Computed values

r2SCAN+D4 run on Nb₄Te₂O₁₃(TeO₃) (P2₁) finished: volume = 14 Å³ per atom
r2SCAN+D4 run on sulfur dibromide (I4̄) finished: volume = 36 Å³ per atom
GGA-PBEsol run on CuSe2 (Pnnm) (remark: without LO-TO splitting) finished: highest zone-center phonon = 262 cm⁻¹
r2SCAN meta-GGA run on MgTi₂CN₂ (P3̄m1) finished: calculated band gap = 0.0 eV
r2SCAN meta-GGA run on SrCuP (P6₃/mmc), fixed CaCuP cell (remark: doubtful: so small a gap may close between the k-points) finished: calculated band gap = 0.0 eV
GGA-PBEsol run on Th2CuSi3 (P-6m2) finished: phonon-limited resistivity at 300 K = 15 μΩ cm
at 0 K, r2SCAN run on Rb3Nb2V3O14 (P31m) finished: largest clamped Pockels coefficient r = 12.70 pm/V, clamped n³r in the best direction = 84.4 pm/V, largest clamped n³r over the permittivity along the field = 6.53 pm/V
optB86b-vdW run on RbPd2Se3 (P-3m1) finished: calculated band gap = 0.8 eV
PET-OMAD-S (machine-learned potential) run on In2AlPAs2 (I-4m2) (remark: without LO-TO splitting) finished: highest zone-center phonon = 348 cm⁻¹
r2SCAN meta-GGA run on MgTa₃O₅ (P1̄) finished: density = 10.01 g/cm³, energy above competing phases = 50 meV/atom, cohesive energy = 7.01 eV/atom
GGA-PBE run on barium nitride hydride (R3̄m) finished: magnetic moment = 0.0 μB per atom
GGA-PBE run on LiCu₃TiSe₄ (P4̄3m) finished: formation energy = -0.7 eV per atom